1. AsSeI (P21/c): r²SCAN+SOC conductivity-to-relaxation-time ratio (undoped, most conductive direction, 900 K) 0.0012 ×10¹⁸ per Ω m s, undoped conductivity-to-relaxation-time ratio in the second most conductive principal direction at 900 K 0.00068 ×10¹⁸ per Ω m s, smallest principal value of intrinsic σ/τ at 900 K 0.00028 ×10¹⁸ per Ω m s
2. Cu6TaNbS8 (P-4m2): r²SCAN+SOC intrinsic σ/τ along the a axis at 900 K 9.9e-05 ×10¹⁸ per Ω m s, intrinsic electrical conductivity in the c direction divided by the relaxation time at 900 K 0.00010 ×10¹⁸ per Ω m s
3. Y3Rh9Sn3Si2 (P-62m): r²SCAN+SOC (remark: The undoped crystal's own electrons and holes change the coefficient by 10 μV/K or more up to 10²¹ per cm³ at 300 K, up to 10²¹ at 600 K and up to 10²¹ at 900 K, and the second set's often at heavier doping and lower temperature too. Those values, of which some even have their sign reversed, hang on the overlap, and on giving electrons and holes the same relaxation time. HSE06 gives these bands no gap) intrinsic σ/τ along the a axis at 300 K 32 ×10¹⁸ per Ω m s, intrinsic σ/τ along the a axis at 600 K 37 ×10¹⁸ per Ω m s, intrinsic σ/τ along the a axis at 900 K 43 ×10¹⁸ per Ω m s, intrinsic electrical conductivity in the c direction divided by the relaxation time at 300 K 270 ×10¹⁸ per Ω m s, intrinsic electrical conductivity in the c direction divided by the relaxation time at 600 K 280 ×10¹⁸ per Ω m s, intrinsic electrical conductivity in the c direction divided by the relaxation time at 900 K 290 ×10¹⁸ per Ω m s
4. CaIr2B2 (Fddd): HSE06+SOC intrinsic σ/τ along the a axis at 300 K 80 ×10¹⁸ per Ω m s, intrinsic σ/τ along the a axis at 600 K 82 ×10¹⁸ per Ω m s, intrinsic σ/τ along the a axis at 900 K 85 ×10¹⁸ per Ω m s, σb/τ (undoped, 300 K) 170 ×10¹⁸ per Ω m s, σb/τ (undoped, 600 K) 170 ×10¹⁸ per Ω m s, σb/τ (undoped, 900 K) 180 ×10¹⁸ per Ω m s
5. ScSbTe3 (Pnma): r²SCAN+SOC (remark: The undoped crystal's own electrons and holes change the coefficient by 10 μV/K or more up to 10¹⁸ per cm³ at 600 K and up to 10¹⁹ at 900 K, and the second set's often at heavier doping and lower temperature too. Those values hang on the gap, and on giving electrons and holes the same relaxation time. r2SCAN usually makes a gap too narrow. HSE06 gives these bands a gap of 0.95 eV) relaxation-time-normalized electrical conductivity of the undoped crystal at 600 K 0.0069 ×10¹⁸ per Ω m s, relaxation-time-normalized electrical conductivity of the undoped crystal at 900 K 0.11 ×10¹⁸ per Ω m s
6. half-Heusler ErAuSn (F-43m): HSE relaxation-time-normalized electrical conductivity of the undoped crystal at 300 K 0.12 ×10¹⁸ per Ω m s, relaxation-time-normalized electrical conductivity of the undoped crystal at 600 K 2.0 ×10¹⁸ per Ω m s, relaxation-time-normalized electrical conductivity of the undoped crystal at 900 K 6.3 ×10¹⁸ per Ω m s
7. half-Heusler ZrNiGe (F-43m): r²SCAN+SOC (remark: The undoped crystal's own electrons and holes change the coefficient by 10 μV/K or more up to 10¹⁸ per cm³ at 600 K and up to 10¹⁹ at 900 K, and the second set's often at heavier doping and lower temperature too. Those values, of which some even have their sign reversed, hang on the gap, and on giving electrons and holes the same relaxation time. HSE06 gives these bands a gap of 0.82 eV) relaxation-time-normalized electrical conductivity of the undoped crystal at 600 K 0.0075 ×10¹⁸ per Ω m s, relaxation-time-normalized electrical conductivity of the undoped crystal at 900 K 0.18 ×10¹⁸ per Ω m s
8. orthorhombic GeS: r²SCAN+SOC relaxation-time-normalized electrical conductivity of the undoped crystal at 600 K 2.6e-05 ×10¹⁸ per Ω m s, relaxation-time-normalized electrical conductivity of the undoped crystal at 900 K 0.0040 ×10¹⁸ per Ω m s